[MACE-MPA-0 (machine-learned potential)] Ba2TiPbO6 (Amm2): conventional cell volume (Z = 2) = 305.7 Å³, volume per atom = 15.29 Å³
[r²SCAN+rVV10] CrGeTe3 (R-3, no. 148): conventional cell volume (hexagonal axes) = 850.2 Å³, number of formula units Z = 6
[r²SCAN+rVV10] NaBaScBr6 (P-31c): conventional cell volume = 606.6 Å³, number of atoms in the cell = 18
[rVV10] CaGeO3 perovskite (Pnma, no. 62): conventional cell volume (Z = 4) = 219.0 Å³, volume per atom = 10.95 Å³